At the optB88-vdW level, AgCdSeF (P4/nmm) shows a unit cell volume (8 atoms) of 145.3 Å³.
At the rVV10 level, CdBe4S2Se3 (Imm2) shows a unit cell volume of 368.6 Å³, a number of formula units Z of 2 and a volume per atom of 18.43 Å³.
According to HSE06, InAlS3 (P61) has a unit cell volume of 720.9 Å³, a number of formula units Z of 6 and a volume per atom of 24.03 Å³.
According to PBE, SrPt2As2 (P4/nmm) has a unit cell volume (Z = 2) of 205.0 Å³.
According to PBEsol, CuPt-type GaAs0.5Sb0.5 has a unit cell volume (hexagonal axes, 12 atoms) of 309.4 Å³.
According to r2SCAN+rVV10, TlAuPuSe3 (Cmcm) has a unit cell volume of 630.2 Å³, a number of formula units Z of 4 and a volume per atom of 26.26 Å³.
According to PBEsol, V6Pd2CuAu (Amm2) has a unit cell volume of 271.0 Å³ and a number of formula units Z of 2.
According to PBE, TaSiC2 (P63mc) has a unit cell volume (8 atoms) of 99.68 Å³.
According to HSE06, PbHfO4 (P21212) has a unit cell volume of 154.0 Å³ and a number of atoms in the cell of 12.
According to LAK, CsHgBr3 (Pm-3m) has a unit cell volume of 182.9 Å³ and a number of formula units Z of 1.
At the r²SCAN level, PtV2O6 (C2/c) shows a unit cell volume (Z = 4) of 496.4 Å³ and a volume per atom of 13.79 Å³.
According to LDA, PdPt3Ge4 (Pm) has a unit cell volume (Z = 1) of 127.3 Å³.
According to r²SCAN, La6AlSn (P4/mmm) has a unit cell volume (8 atoms) of 253.0 Å³ and a volume per atom of 31.63 Å³.
According to PBEsol, wurtzite SiGe (P63mc) has a unit cell volume of 84.84 Å³ and a number of formula units Z of 2.
According to r²SCAN, YSc2InN4 (P2/m) has a unit cell volume (8 atoms) of 100.6 Å³.
At the PBEsol level, ordered In0.5Ga0.5P (R-3m) shows a unit cell volume (hexagonal axes) of 547.6 Å³ and a number of atoms in the cell of 24.
At the MACE-MPA-0 (machine-learned potential) level, Mo2In2C (P63/mmc) shows a unit cell volume of 165.0 Å³ and a number of atoms in the cell of 10.
At the PBEsol level, PdSeS (P21/c) shows a unit cell volume (12 atoms) of 242.9 Å³.
According to MS2, HfAuGa (F-43m) has a unit cell volume of 235.7 Å³, a number of atoms in the cell of 12 and a volume per atom of 19.64 Å³.
At the PBEsol level, ordered Sn0.5Si0.5O2 (Pmn21) shows a unit cell volume (12 atoms) of 119.5 Å³.
According to MACE-MPA-0 (machine-learned potential), Si4C (I41/amd) (remark: doubtful: it relaxed to a cell whose proportions differ from the given one's by over 8%) has a unit cell volume of 307.9 Å³, a number of atoms in the cell of 20 and a volume per atom of 15.40 Å³.
At the MACE-MPA-0+D3(BJ) (machine-learned potential) level, K2PbSn2Se4 (C2/m) shows a unit cell volume of 542.1 Å³ and a number of formula units Z of 2.
According to EAM (force field), TaMo (P4/nmm) has a unit cell volume of 66.61 Å³ and a number of formula units Z of 2.
According to MACE-MPA-0 (machine-learned potential), Sc3AlN4 (Pmmm) has a unit cell volume of 86.52 Å³ and a number of formula units Z of 1.
At the r²SCAN level, LaCeSbO2 (I4mm) shows a unit cell volume (10 atoms) of 216.9 Å³ and a volume per atom of 21.69 Å³.
At the PBE level, LiNiO2 (I41/amd) shows a unit cell volume of 133.9 Å³ and a number of atoms in the cell of 16.
According to WC, Ba2ZnCd3O6 (C2) has a unit cell volume (24 atoms) of 366.8 Å³.
At the PBEsol level, Sn3Ge11 (R3m) shows a unit cell volume (hexagonal axes) of 1064 Å³ and a number of atoms in the cell of 42.
At the r²SCAN level, WCr2PtC (P4/mmm) shows a unit cell volume (Z = 1) of 63.39 Å³.
According to r²SCAN, MgZrAu2Ga2 (P-6m2) has a unit cell volume (Z = 1) of 108.9 Å³ and a volume per atom of 18.15 Å³.
According to PBE+D3(BJ), ZnSiN2 (P3m1) has a unit cell volume (Z = 1) of 42.16 Å³.
At the PET-MAD-S 1.6 (machine-learned potential) level, Hf4Zr4MoW3Ir4 (P-43m) shows a unit cell volume (16 atoms) of 285.8 Å³.